Calculated properties

[r²SCAN] La2PtSi2 (C2/m): elastic stiffness C44 = 51.5 GPa, elastic stiffness C55 = 40.9 GPa, elastic stiffness C66 = 37.2 GPa, elastic stiffness C15 = -10.5 GPa, elastic stiffness C25 = -10.2 GPa, elastic stiffness C35 = -27.1 GPa
[DD-RSH-CAM] 2H-MoTe2 (P6_3/mmc, No. 194), vacant Te site (Va(Te)): (0/-) defect level above the top of the valence band = 0.45 eV, (0/-) defect level below the bottom of the conduction band = 0.69 eV
[PBEsol] PbCd2SeTe2 (Cm, No. 8), -1.5% uniaxial strain parallel to [010]: lowest zone-center optical phonon frequency (negative if imaginary) = 19.53 cm⁻¹, direction-averaged optical dielectric constant = 8.690, long-wavelength index of refraction (isotropic average) = 2.948
[r²SCAN] Pt3Ga2Bi (Cmcm, No. 63): width of the hyperbolic region = 0.00 eV, interband ε2 averaged over 800–2500 nm = 54
[r²SCAN] Ru6Ga5Ge (Cmmm, No. 65): unscreened free-electron (Drude) plasma energy = 6.62 eV, smallest principal value of unscreened ħω_p = 6.09 eV, lowest bulk plasmon energy = 1.84 eV, width of the transparent window on the high-energy side of the plasmon = 0.00 eV, solar absorptance at zero transmittance = 37 %, light transmittance τv of a 10 nm layer = 42 %
[SCAN] NbRuNiCu (Pmmm): DOS within ~0.2 eV of EF = 0.266 states/eV per atom, average Fermi velocity = 3.724 10⁵ m/s
[r²SCAN] Y3BiO7 (Cmcm, No. 63): Fröhlich α (electrons) = 2.33, polaronic binding energy of a conduction electron = 137 meV, effective mass of the electron polaron = 1.1 mₑ, hole Fröhlich coupling constant = 3.87, hole polaron binding energy = 237 meV, mean LO phonon frequency ωLO = 57 meV
[r²SCAN+rVV10] SrLaPt (Pmmn, No. 59): number of electrons in occupied 5d states per La atom = 2.1, lanthanum 5d band centre (filled states only, Fermi level at zero) = -2.37 eV, number of electrons in occupied 4f states per La atom = 0.2, lanthanum 4f band centre (filled states only, Fermi level at zero) = -2.76 eV, number of electrons in occupied 5d states per Pt atom = 9.1, platinum 5d band centre (filled states only, Fermi level at zero) = -3.61 eV
[r²SCAN] RuIrGaAl (Pmmm, No. 47): E_form = -0.7 eV/atom
[PBEsol] ordered ZnS0.8Te0.2 (R3m, No. 160) (remark: doubtful): average κL at 300 K = 9.486 W/(m K), c-axis κ_lat at 300 K = 5.983 W/(m K), directionally averaged lattice thermal conductivity at 300 K without isotope scattering = 9.884 W/(m K)
[r²SCAN] BaZnOTe (P6_3mc, No. 186): E_form = -1.8 eV/atom
[r²SCAN] Bi6TiO8(PO4)2 (C2): mean atoms-in-molecules (AIM) basin volume for Bi = 18.4 Å³, mean atoms-in-molecules (AIM) basin volume for Ti = 7.0 Å³, mean atoms-in-molecules (AIM) basin volume for P = 2.9 Å³, mean atoms-in-molecules (AIM) basin volume for O = 13.9 Å³